{"compound": "Ga2Pt2Si", "space_group": "#164", "method": "DFT-r2SCAN", "total spin moment per formula unit [μB]": 0.00}